First-principles data

| crystal | space group | system | functional | remark | result |
|---|---|---|---|---|---|
| ordered SrZn$_{2}$Sn$_{1.5}$Ge$_{0.5}$ | P$\bar{4}$m2, no. 115 | - | r²SCAN | - | mean Bader basin volume (Sr) 20.3 Å³; mean Bader basin volume (Zn) 18.9 Å³; mean Bader basin volume (Sn) 30.6 Å³; mean Bader basin volume (Ge) 25.7 Å³ |
| LaAgSb$_{2}$O$_{5}$ | Pca2$_{1}$, no. 29 | - | r2SCAN+rVV10 | - | density 7.23 g/cm³; energy above competing phases 79 meV/atom; cohesive energy 4.99 eV/atom |
| ordered Mg$_{0.5}$Cd$_{0.5}$SnAs$_{2}$ | I$\bar{4}$, no. 82 | (100) facet | r²SCAN | on (100), C next to Mg, H to As and Mg | barrier to splitting adsorbed CH4 in r2SCAN 1.78 eV; barrier to splitting gaseous CH4 in r2SCAN 1.652 eV; transition-state energy for splitting CH4 in r2SCAN 1.65 eV |
| HfFeGe | I4/mmm, no. 139 | - | mBEEF | - | density of states within about 0.2 eV of the Fermi level 0.446 states/eV per atom; spin polarisation near the Fermi level 11.33 %; largest spin moment on one atom 1.967 μB |
| FeNiCuGe$_{2}$ | Pmma, no. 51 | - | r2SCAN + SOC | - | orbital moments (spins along c, Ni) 0.010 μB |
| ordered Hg$_{0.5}$Zn$_{0.5}$S | Pmc2$_{1}$, no. 26 | - | r²SCAN | signs depend on the cell's orientation | piezoelectric strain coefficient (d15) -14.2 pC/N; piezoelectric strain coefficient (d24) -11.1 pC/N; piezoelectric strain coefficient (d31) -3.5 pC/N; piezoelectric strain coefficient (d32) -5.4 pC/N; piezoelectric strain coefficient (d33) 7.2 pC/N |
| ordered Cs$_{0.5}$Li$_{0.5}$LaS$_{2}$ | Cmcm, no. 63 | - | r2SCAN+rVV10 shifted to the HSE06 gap | - | onset of direct absorption at 1 per μm 3.35 eV; calculated onset above band gap 0.51 eV; onset of direct absorption at 10 per μm 3.65 eV; direct absorption at 589 nm 0.00 per μm; efficiency of an ideal solar cell 0.5 μm thick by direct absorption 2.0 % |
| CsEu(BH4)3 | P21212 | - | r²SCAN | - | magnetisation 0.43 T |
| GdRu$_{2}$SiP | I4mm, no. 107 | - | HSE | - | calculated band gap 0.00 eV |
| YMo$_{2}$SbO$_{9}$ | C2/c, no. 15 | - | r²SCAN | - | electrons per atom (filled shells, Sb 5p) 1.5; band centre from the valence band top (filled shells, Sb 5p) -3.11 eV; electrons per atom (filled shells, O 2p) 4.8; band centre from the valence band top (filled shells, O 2p) -2.61 eV |
| SrPH | R3m, no. 160 | - | LDA | - | electron effective mass 0.38 m_e |
| FrFeCr$_{2}$O$_{8}$ | P$\bar{3}$, no. 147 | - | r2SCAN+U | - | sizes of spin moments (with spin-orbit coupling, Fe) 4.00 μB |